{"compound": "monoclinic Tl2Ce2TiS6", "space_group": "C2/m, no. 12", "method": "r²SCAN+rVV10", "E_hull [meV per atom]": 85, "cohesive energy per atom [eV atom⁻¹]": 4.91, "mass per unit volume [g/cm3]": 5.16, "SOC-corrected formation energy [eV atom⁻¹]": -1.536}
{"compound": "SrAg2GeSe4", "space_group": "I222", "system": "holes", "method": "r²SCAN + SOC", "remark": "The undoped crystal's own electrons and holes change the coefficient by 10 μV/K or more up to 10¹⁹ per cm³ at 600 K and up to 10¹⁹ at 900 K, and the second set's often at heavier doping and lower temperature too. Those values hang on the gap, and on giving electrons and holes the same relaxation time. r2SCAN usually makes a gap too narrow. HSE06 gives these bands a gap of 0.73 eV", "(PF/τ)_max (300 K) [×10¹⁰ W/(m K² s)]": 2.7, "(PF/τ)_max (600 K) [×10¹⁰ W/(m K² s)]": 7.6, "(PF/τ)_max (900 K) [×10¹⁰ W/(m K² s)]": 13}
{"compound": "AlBNP", "space_group": "Pmm2", "system": "-3% biaxial strain in the (010) plane", "method": "r2SCAN", "lowest q = 0 optical phonon frequency ν_opt (minus sign if imaginary) [cm-1]": 282.7}
{"compound": "monoclinic Nb5Ir", "space_group": "P2/m, no. 10", "method": "HSE12s", "calculated VBM–CBM gap [eV]": 0.00}
{"compound": "SrCo3AlGa", "space_group": "P63/mmc", "method": "vdW-DF", "calculated VBM–CBM gap [eV]": 0.00}
{"compound": "NaCuMnTeSe", "space_group": "P3m1", "system": "2 + 2 superlattice", "method": "HSE06", "highest spin moment of any atom [μ_B]": 4.477}
{"compound": "orthorhombic AgPdRhO4", "space_group": "Imma, no. 74", "system": "(110)-oriented surface, top layer half a plane of Ag, then 2 O", "method": "r2SCAN", "tensile surface stress τ averaged over in-plane directions [N/m]": 0.1}
{"compound": "trigonal BaGaSnH", "space_group": "P3m1, no. 156", "system": "B_Sn defect", "method": "r²SCAN with HSE06 band edges", "no-phonon line energy for electron trapping by the defect in charge state 0 [eV]": 0.59, "Franck-Condon shift dFC for capture of an electron by a center of charge 0 [eV]": 0.24, "average phonon energy for electron capture in charge state 0 [meV]": 76, "classical barrier for electron capture by multiphonon emission at a center of charge 0 [eV]": 0.13, "emission maximum assuming radiative electron capture by a center of charge 0 [eV]": 0.35, "PL FWHM (300 K, electron capture, initial charge 0) [eV]": 0.33}
{"compound": "monoclinic silicon arsenide", "space_group": "C2/m, no. 12", "method": "r²SCAN and r²SCAN+rVV10", "clamped-ion dielectric permittivity ε(∞)": 9.47, "ionic dielectric constant ε_ion": 0.64, "refractive index n": 3.08, "birefringence δ": 0.539, "sub-gap reflectivity R": 0.260, "electronic part of the polarisability (αel) [Å³ per formula unit]": 8.07}
{"compound": "triclinic C26H24Cl2N8NiO10S2", "space_group": "P-1, no. 2", "method": "HSE06", "calculated VBM–CBM gap [eV]": 3.50}
{"compound": "rhombohedral Sn3GeSi", "space_group": "R3m, no. 160", "system": "+3.6% shear strain between [1-100] and [0001]", "method": "r2SCAN", "lowest q = 0 optical phonon frequency ν_opt (minus sign if imaginary) [cm-1]": 30.65}
{"compound": "hexagonal GdFe4B", "space_group": "P6/mmm, no. 191", "method": "r2SCAN", "shear modulus μ [GPa]": 85.0, "elastic modulus (E) [GPa]": 213, "Poisson's ratio (μ)": 0.26, "mass per unit volume [g/cm3]": 8.18, "incompressibility K [GPa]": 145, "elastic anisotropy index Aᵁ": 0.01}
{"compound": "Ca1.5Sr2.5IrO6", "space_group": "R-3c", "system": "random alloy", "method": "r2SCAN", "average calcium–oxygen nearest-neighbour (NN) separation [Å]": 2.52, "average strontium–oxygen nearest-neighbour (NN) separation [Å]": 2.60}
{"compound": "non-crystalline 64.8HfO2–11.7La2O3–23.5TiO2 (mol%)", "method": "r²SCAN+rVV10", "remark": "a learned potential made the glass; this method failed its lab check; its conductivities tend to be low", "thermal conductivity (Allen-Feldman, 300 K) [W/mK]": 0.806, "heat diffusivity at 300 K [mm²/s]": 0.331}
{"compound": "monoclinic LaAsO3", "space_group": "P2_1/c, no. 14", "method": "r2SCAN", "La a-axis RMS displacement at 298 K [Å]": 0.085, "RMS atomic displacement (La, b axis, 298 K) [Å]": 0.069, "u_rms of La along c at 298 K [Å]": 0.078, "As a-axis RMS displacement at 298 K [Å]": 0.078, "RMS atomic displacement (As, b axis, 298 K) [Å]": 0.072, "u_rms of As along c at 298 K [Å]": 0.076}
{"compound": "trigonal InGa3N4", "space_group": "P3m1, no. 156", "method": "r2SCAN", "single-crystal elastic constant C11 [GPa]": 304, "single-crystal elastic constant C12 [GPa]": 117, "single-crystal elastic constant C13 [GPa]": 95.8, "single-crystal elastic constant C33 [GPa]": 364, "single-crystal elastic constant C44 [GPa]": 74.6, "single-crystal elastic constant C14 [GPa]": -0.6}
{"compound": "non-crystalline 50SnO2–23.3ZnO–11.1Ga2O3–15.6ZrO2 (mol%)", "method": "r2SCAN", "remark": "a learned potential made the glass", "static dielectric constant ε0": 15.222}
{"compound": "triclinic Li3B7O12", "space_group": "P-1, no. 2", "method": "r2SCAN", "single-crystal elastic constant C44 [GPa]": 20.6, "single-crystal elastic constant C55 [GPa]": 34.5, "single-crystal elastic constant C66 [GPa]": 78.8, "single-crystal elastic constant C14 [GPa]": -12.9, "single-crystal elastic constant C15 [GPa]": 8.6, "single-crystal elastic constant C16 [GPa]": -20.4}
{"compound": "CsIn2AcI6", "space_group": "R3", "method": "r²SCAN+rVV10", "E_hull [meV per atom]": 98, "cohesive energy per atom [eV atom⁻¹]": 3.09, "mass per unit volume [g/cm3]": 4.47, "SOC-corrected formation energy [eV atom⁻¹]": -1.205}
{"compound": "c-silicon", "system": "Al_i defect, in the growth that favours it most", "method": "r²SCAN with HSE06 band edges", "remark": "further charges may be stable", "formation energy with the Fermi level at midgap [eV]": 2.79}
{"compound": "orthorhombic Rb2NaU2O7", "space_group": "Cmcm, no. 63", "method": "HSE06", "calculated VBM–CBM gap [eV]": 2.76}
{"compound": "trigonal La2NiPd3Ga2", "space_group": "P3m1, no. 156", "method": "r2SCAN", "imaginary part of the interband dielectric function at 0.5 eV": 80, "imaginary part of the interband dielectric function at 0.75 eV": 38, "imaginary part of the interband dielectric function at 1 eV": 21, "imaginary part of the interband dielectric function at 1.25 eV": 13, "imaginary part of the interband dielectric function at 1.5 eV": 12, "imaginary part of the interband dielectric function at 2 eV": 12}
{"compound": "tetragonal LiMnSi", "space_group": "P4/nmm, no. 129", "method": "r2SCAN", "mass per unit volume [g/cm3]": 3.20, "formation energy with respect to competing phases [meV per atom]": 148, "cohesive energy per atom [eV atom⁻¹]": 3.34, "density of states at the Fermi level [per eV per atom]": 0.27}
{"compound": "tetragonal Y4SnGeSe2", "space_group": "I-4m2, no. 119", "method": "HSE06", "calculated VBM–CBM gap [eV]": 0.00}
{"compound": "KAl3(SO4)2(OH)6", "space_group": "R-3m", "method": "GW (G₀W₀@r²SCAN)", "calculated smallest direct band-gap energy Eg,dir [eV]": 10.11, "quasiparticle residue at the top of the valence band": 0.82, "Z factor at the conduction band edge": 0.87}
{"compound": "monoclinic ScFeP", "space_group": "P2_1/m, no. 11", "method": "r2SCAN", "nearest-neighbour Fe–P distance [Å]": 2.38, "nearest-neighbour Sc–P distance [Å]": 2.61}
{"compound": "trigonal TlPaTeO6", "space_group": "P-31c, no. 163", "method": "r2SCAN", "Vzz(O) [×10²¹ V/m²]": 9.52, "O-site field-gradient asymmetry parameter": 0.04, "modulus of the oxygen nuclear quadrupole coupling e²Qq/h [MHz]": 5.89, "highest ν_NQR(O) [MHz]": 1.77}
{"compound": "ZrTi2Mn9", "space_group": "C2/m", "method": "r2SCAN", "plasma energy [eV]": 1.24, "RMS Fermi velocity [×10⁵ m/s]": 1.19, "interconnect figure of merit ρλ [×10⁻¹⁶ Ω m²]": 41.8, "plasma frequency along the direction where it is lowest [eV]": 1.00, "largest principal plasma frequency [eV]": 1.38, "figure of merit ρλ along the optimal transport axis [×10⁻¹⁶ Ω m²]": 32.6}
{"compound": "orthorhombic Ir3WO8", "space_group": "Immm, no. 71", "method": "TPSS", "remark": "doubtful: it includes the strain energy of another functional's geometry", "ΔE_mix vs. P42/mnm IrO2 and P42/mnm WO2 [meV per atom]": -19.41}
{"compound": "monoclinic NaCuPd2F8", "space_group": "C2/m, no. 12", "method": "r²SCAN+U", "nearest-neighbour Cu–F distance [Å]": 1.91, "nearest-neighbour Pd–F distance [Å]": 1.95, "nearest-neighbour Na–F distance [Å]": 2.18}
{"compound": "tetragonal AgZn2GaS4", "space_group": "I-42m, no. 121", "method": "r2SCAN", "hole effective mass in the ab plane [mₑ]": 1.1, "hole effective mass along the c axis [mₑ]": 1.1}
{"compound": "trigonal Ac2PH2Br", "space_group": "P-3m1, no. 164", "method": "r2SCAN", "hole effective mass in the ab plane [mₑ]": 0.37}